1. monoclinic LaTaO4, tantalum-on-lanthanum antisite defect: r2SCAN with HSE06 band edges (remark: further charges may be stable) emission width at 300 K (hole capture at charge +1) 0.63 eV
2. Hf3SnO8 [P2], promethium-on-hafnium substitution, 1c (0.5, 0.5, 0): r2SCAN with HSE06 band edges emission width at 300 K (electron capture at charge 0) 0.66 eV
3. foordite SnNb2O6, fluorine-on-oxygen substitution, at (0.14, 0.46, 0.93), Wyckoff 8f: r2SCAN with HSE06 band edges (remark: further charges may be stable) emission width at 300 K (hole capture at charge 0) 0.52 eV
4. CsYCdSe3 [Cmcm], Zr on Y's site: r2SCAN+rVV10 with HSE06 band edges emission width at 300 K (hole capture at charge 0) 0.35 eV
5. Li3BS3 [Pnma], nitrogen-on-sulfur substitution, 8d site (0.08, 0.59, 0.24): r2SCAN with HSE06 band edges emission width at 300 K (electron capture at charge 0) 0.71 eV
6. monoclinic AlNbO4 [C2/m], O vacancy, site 4i at 0.14 0 0.03: r2SCAN with HSE06 band edges emission width at 300 K (hole capture at charge +1) 0.77 eV
7. ordered Mg0.5Zn0.5Se [Pmn2_1], magnesium vacancy defect: r2SCAN+rVV10 with HSE06 band edges emission width at 300 K (electron capture at charge -1) 0.35 eV
8. burpalite (Na2CaZrSi2O7F2), lithium-on-calcium substitution: r2SCAN with HSE06 band edges (remark: further charges may be stable) emission width at 300 K (electron capture at charge 0) 0.88 eV
9. Ca2TiO4 [Pnma], Ti on Ca's site, site 4a at 0 0 0: r2SCAN with HSE06 band edges (remark: further charges may be stable) emission width at 300 K (hole capture at charge +1) 0.66 eV
10. Mg2VN3 [Cmc2_1], dysprosium-on-magnesium substitution: r2SCAN with HSE06 band edges (remark: further charges may be stable) emission width at 300 K (hole capture at charge 0) 0.47 eV
11. Ba2TiOF6 [Cc], sulfur-on-fluorine substitution, site 4a: 0.06 0.41 0.18: r2SCAN with HSE06 band edges (remark: further charges may be stable) emission width at 300 K (hole capture at charge -1) 0.70 eV
12. Ti3GeO8 [C222], nitrogen-on-oxygen substitution, 4g site at (0, 0.2, 0): r2SCAN with HSE06 band edges (remark: further charges may be stable) emission width at 300 K (electron capture at charge 0) 0.68 eV
13. In2Te2Se [Cc], Te on In's site, site 4a at 0.05 0.26 0.51: r2SCAN+rVV10 with HSE06 band edges emission width at 300 K (electron capture at charge 0) 0.34 eV
14. BaSnF6 [R-3], Ni on Sn's site: r2SCAN with HSE06 band edges emission width at 300 K (hole capture at charge -1) 0.77 eV
15. Ga5As3Se3 [Pmm2], Mg on Ga's site, site 2g at 0 0.34 0.01: r2SCAN+rVV10 with HSE06 band edges (remark: further charges may be stable) emission width at 300 K (electron capture at charge 0) 0.32 eV
16. CuBS2 [I-42d], Cr on Cu's site: r2SCAN with HSE06 band edges emission width at 300 K (electron capture at charge +1) 0.21 eV
17. MgSeO3 [Pnma], carbon-on-oxygen substitution, 8d site (0.18, 0.08, 0.36): r2SCAN with HSE06 band edges emission width at 300 K (hole capture at charge -2) 0.65 eV
18. RbTmO2 [R-3m], thulium vacancy defect: r2SCAN with HSE06 band edges emission width at 300 K (electron capture at charge -2) 0.59 eV
19. TiSnO3 [P2_1/m], chlorine-on-oxygen substitution, 2e site (0.81, 0.25, 0.33): r2SCAN+rVV10 with HSE06 band edges emission width at 300 K (hole capture at charge 0) 0.53 eV
20. double perovskite Sr2InTaO6, lanthanum-on-strontium substitution: r2SCAN with HSE06 band edges emission width at 300 K (hole capture at charge 0) 0.68 eV
21. Mg4TiN4 [P-1], aluminum-on-titanium substitution: r2SCAN with HSE06 band edges (remark: further charges may be stable) emission width at 300 K (electron capture at charge 0) 0.50 eV
22. P2O5 [Fdd2], Cl on O's site, site 16b at 0.08 0.31 0.02: r2SCAN with HSE06 band edges (remark: further charges may be stable) emission width at 300 K (hole capture at charge -1) 0.85 eV
23. ferroelectric orthorhombic HfO2, tin-on-hafnium substitution: r2SCAN with HSE06 band edges (remark: further charges may be stable) emission width at 300 K (hole capture at charge -2) 0.68 eV
24. CuInSiS4 [I-4], tin-on-indium substitution: r2SCAN with HSE06 band edges emission width at 300 K (hole capture at charge 0) 0.37 eV
25. 2H-CuAlO2 [P6_3/mmc], copper-on-aluminum antisite defect: r2SCAN with HSE06 band edges (remark: further charges may be stable) emission width at 300 K (electron capture at charge 0) 0.38 eV
26. BaSm2PtO5 [P4/mbm], K on Ba's site: r2SCAN with HSE06 band edges (remark: further charges may be stable) emission width at 300 K (electron capture at charge 0) 0.57 eV
27. La3GaO6 [Cmc2_1], lanthanum-on-gallium antisite defect: r2SCAN with HSE06 band edges emission width at 300 K (hole capture at charge -2) 0.66 eV
28. chalcopyrite GaAlAs2 [I-42d], As on Al's site: r2SCAN with HSE06 band edges (remark: further charges may be stable) emission width at 300 K (electron capture at charge +1) 0.22 eV
29. alumotantite (AlTaO4), chlorine-on-oxygen substitution, 8d site (0.23, 0.19, 0.08): r2SCAN with HSE06 band edges (remark: further charges may be stable) emission width at 300 K (hole capture at charge 0) 0.65 eV
30. Lu2Ti4O11 [C2/c], lutetium-on-titanium antisite defect, at (0.03, 0.48, 0.4), Wyckoff 8f: r2SCAN with HSE06 band edges (remark: further charges may be stable) emission width at 300 K (electron capture at charge 0) 0.69 eV
31. baddeleyite-type NbON [P2_1/c], cobalt-on-niobium substitution: r2SCAN with HSE06 band edges (remark: further charges may be stable) emission width at 300 K (hole capture at charge -2) 0.48 eV
32. In2MoO6 [P4_2/mnm], nitrogen-on-oxygen substitution, crystallographic position 8j, x/a = 0.31, y/b = 0.31, z/c = 0.35: r2SCAN with HSE06 band edges emission width at 300 K (hole capture at charge -1) 0.47 eV